{"formula": "RbIrO2", "sg": "R-3m", "xc": "r2SCAN", "unit cell volume (hexagonal axes) [Å³]": 165.6, "number of formula units Z": 3}
{"formula": "monoclinic LaLiCsCl5", "sg": "C2/c, no. 15", "xc": "r2SCAN+rVV10", "volume of the unit cell [Å³]": 1065, "number of atoms in the cell": 32}
{"formula": "hexagonal Sn2Ni3La", "sg": "P-62m, no. 189", "xc": "r2SCAN", "volume of the unit cell (Z = 3) [Å³]": 330.3}
{"formula": "tetragonal Zn2CuMg", "sg": "I4/mmm, no. 139", "xc": "PET-MAD-S 1.6 (machine-learned potential)", "unit cell volume (8 atoms) [Å³]": 115.1}
{"formula": "triclinic Au2O2F6", "sg": "P-1, no. 2", "xc": "r2SCAN+rVV10", "cell volume [Å³]": 568.4, "number of atoms in the cell": 40}
{"formula": "GaAlP2", "sg": "I-42d", "xc": "r2SCAN", "cell volume V [Å³]": 325.9, "number of formula units Z": 4, "volume per atom [Å³]": 20.37}
{"formula": "columbite nickel(II) niobate", "xc": "revPBE", "volume of the unit cell [Å³]": 419.4, "number of atoms in the cell": 36, "volume per atom [Å³]": 11.65}
{"formula": "tetragonal InRh2Ti", "sg": "P4/mmm, no. 123", "xc": "HSEsol", "unit cell volume [Å³]": 60.39, "number of atoms in the cell": 4}
{"formula": "zinc-blende BP", "sg": "F-43m", "xc": "r2SCAN", "conventional cell volume [Å³]": 93.28, "number of atoms in the cell": 8}
{"formula": "ZnInNS", "sg": "R3m", "xc": "r2SCAN+rVV10", "conventional cell volume (hexagonal axes) [Å³]": 206.9, "number of atoms in the cell": 12}
{"formula": "rhombohedral NaTlCl2", "sg": "R-3m, no. 166", "xc": "PET-OMAD-S (machine-learned potential)", "unit-cell volume (hexagonal axes, 12 atoms) [Å³]": 319.4, "volume per atom [Å³]": 26.62}
{"formula": "In4Se3S", "sg": "Pm-3m", "xc": "PET-OMat-S (machine-learned potential)", "cell volume [Å³]": 202.5, "number of formula units Z": 1}
{"formula": "orthorhombic Sn5STe4", "sg": "Imm2, no. 44", "xc": "PBEsol", "volume of the conventional unit cell [Å³]": 601.4, "number of formula units Z": 2}
{"formula": "tetragonal Ir2ZrMgSb2", "sg": "I-42d, no. 122", "xc": "r2SCAN", "unit-cell volume (Z = 4) [Å³]": 499.4}
{"formula": "monoclinic Zn3Hg2Se3Te2", "sg": "Cm, no. 8", "xc": "r2SCAN", "unit cell volume [Å³]": 550.4, "number of formula units Z": 2}
{"formula": "Bi2Sb2AsP3", "sg": "Cm", "xc": "MACE-MPA-0 (machine-learned potential)", "unit cell volume [Å³]": 420.4, "number of formula units Z": 2, "volume per atom [Å³]": 26.28}
{"formula": "Zr4InB2S", "sg": "P-6m2", "xc": "LDA", "unit cell volume [Å³]": 138.0, "number of atoms in the cell": 8, "volume per atom [Å³]": 17.25}
{"formula": "trigonal potassium dichloroargentate(I) (KAgCl2)", "sg": "P-3m1, no. 164", "xc": "PBEsol", "cell volume V [Å³]": 98.28, "number of atoms in the cell": 4}
{"formula": "cubic nickel orthovanadate (Ni3V2O8)", "sg": "P4_332, no. 212", "xc": "HSE06", "unit cell volume [Å³]": 558.0, "number of formula units Z": 4}
{"formula": "rhombohedral MnZnF6", "sg": "R-3, no. 148", "xc": "r2SCAN", "unit cell volume (hexagonal axes) [Å³]": 280.3, "number of formula units Z": 3}
{"formula": "InGaBi2", "sg": "C2/m", "xc": "SevenNet-0 (machine-learned potential)", "cell volume V [Å³]": 468.1, "number of atoms in the cell": 16, "volume per atom [Å³]": 29.26}
{"formula": "hexagonal Sn3Ga2Sr", "sg": "P6_522, no. 179", "xc": "r2SCAN", "cell volume V [Å³]": 1049, "number of formula units Z": 6, "volume per atom [Å³]": 29.14}
{"formula": "TiGeO4", "sg": "Cmmm", "xc": "rigid-ion Morse (force field)", "cell volume V [Å³]": 119.1, "number of atoms in the cell": 12, "volume per atom [Å³]": 9.924}
{"formula": "triclinic GaAlZn2Ag2Te6", "sg": "P1, no. 1", "xc": "r2SCAN+D4", "unit cell volume [Å³]": 355.6, "number of formula units Z": 1, "volume per atom [Å³]": 29.63}